CoSi<sub>2</sub>W (space group P4/mmm) by DFT (LDA) → unit cell volume (Z = 1) 48.52 Å³
BaGa<sub>3</sub>Mg (space group F222) by DFT (LDA) → unit cell volume (Z = 4) 447.2 Å³
Mo<sub>3</sub>S<sub>5</sub>Se<sub>3</sub>Ta (space group P3m1) by rev-vdW-DF2 → unit cell volume (Z = 1) 229.9 Å³, volume per atom 19.16 Å³
HfSe<sub>3</sub>TeV (space group P3m1) by rVV10 → unit cell volume 149.6 Å³, number of atoms in the cell 6, volume per atom 24.94 Å³
Cl<sub>6</sub>CsGe<sub>2</sub>Na (space group C2/c) by r²SCAN+rVV10 → unit cell volume 1206 Å³, number of formula units Z 4, volume per atom 30.14 Å³
Dy<sub>3</sub>Ge<sub>2</sub>Ni (space group Pnma) by DFT-PBE → unit cell volume 535.9 Å³, number of atoms in the cell 24
CdF<sub>6</sub>LaNa (space group P3) by hybrid DFT (HSE06) → unit cell volume (Z = 1) 119.9 Å³
CrMn<sub>8</sub>Ti<sub>6</sub>V (space group I4/mmm) by DFT-PBEsol → unit cell volume (32 atoms) 392.2 Å³, volume per atom 12.26 Å³
hexagonal lanthanum oxide by DFT (r2SCAN) → unit cell volume (5 atoms) 81.90 Å³
Cd<sub>2</sub>InO<sub>2</sub>P (space group I4/mmm) by DFT-PBE → unit cell volume (Z = 2) 218.8 Å³, volume per atom 18.24 Å³
InPS<sub>4</sub> (space group C222<sub>1</sub>) by r²SCAN+rVV10 → unit cell volume (24 atoms) 569.3 Å³, volume per atom 23.72 Å³
chalcopyrite silver gallium telluride by DFT (r2SCAN) → unit cell volume (16 atoms) 490.3 Å³
C<sub>2</sub>N<sub>2</sub>S<sub>4</sub>Sc<sub>3</sub>Y<sub>5</sub> (space group Cm) by DFT-PBEsol → unit cell volume 528.6 Å³, number of formula units Z 2
Al<sub>7</sub>Ga<sub>2</sub> (space group P-3m1) by DFT (r2SCAN) → unit cell volume 146.3 Å³, number of formula units Z 1, volume per atom 16.26 Å³
Cu<sub>2</sub>Se<sub>2</sub>SiTe<sub>2</sub>Zn (space group C2) by hybrid DFT (HSE06) → unit cell volume 387.7 Å³, number of formula units Z 2
Ga<sub>7</sub>N<sub>4</sub>P<sub>2</sub>Sb (space group R3m) by PET-OMAD-S (machine-learned potential) → unit cell volume (hexagonal axes) 659.6 Å³, number of atoms in the cell 42